Within r²SCAN+U+rVV10, V2TlCs3Cl9 in C2/m is found to have a unit-cell volume of 864.6 Å³ and a number of atoms in the cell of 30.
Within PBE, Al3GaB2N6 in Cm is found to have a unit-cell volume of 219.5 Å³, a number of formula units Z of 2 and a volume per atom of 9.144 Å³.
PdPt3Se8 in R-3m was studied in rev-vdW-DF2, where its unit-cell volume (hexagonal axes, 36 atoms) equals 823.1 Å³ and its volume per atom equals 22.86 Å³.
Within PBEsol, In3La in Pm-3m is found to have a unit-cell volume (4 atoms) of 103.5 Å³.
PbCd3Se4 in Cm was studied in PBEsol, where its unit-cell volume equals 453.2 Å³ and its number of formula units Z equals 2.
Within PBE, WPb2 in P6222 is found to have a unit-cell volume (Z = 3) of 205.3 Å³.
BaPoO3 in Imma was studied in r²SCANh, where its unit-cell volume equals 336.8 Å³ and its number of atoms in the cell equals 20.
Within r²SCAN+rVV10, HgYTe2 in P-1 is found to have a unit-cell volume (Z = 2) of 268.7 Å³.
Cu5YO4 in P2/c was studied in r²SCAN+rVV10, where its unit-cell volume equals 274.6 Å³ and its number of atoms in the cell equals 20.
Bi4Pt3Te2 in P31m was studied in rev-vdW-DF2, where its unit-cell volume equals 240.4 Å³ and its number of atoms in the cell equals 9.
Within r2SCAN, La2C2Se in C2/c is found to have a unit-cell volume of 438.4 Å³, a number of formula units Z of 4 and a volume per atom of 21.92 Å³.
Within rVV10, TiVSn2S8 in P2/m is found to have a unit-cell volume (12 atoms) of 255.7 Å³ and a volume per atom of 21.31 Å³.
KCuTe in P63/mmc was studied in HSE06, where its unit-cell volume (Z = 2) equals 175.7 Å³.
Within SOGGA, Cu4Ni5Ir in P4/mmm is found to have a unit-cell volume (10 atoms) of 110.7 Å³.
Within r2SCAN, Mg2BaGe2 in I4/mmm is found to have a unit-cell volume of 247.2 Å³ and a number of atoms in the cell of 10.
Within r²SCAN+rVV10, ZnCuIr2 in P4mm is found to have a unit-cell volume (4 atoms) of 53.10 Å³.